According to DFT-r2SCAN, Ca2TaSbO7 in Imma, no. 74 has a conventional cell volume (44 atoms) of 561.0 Å³.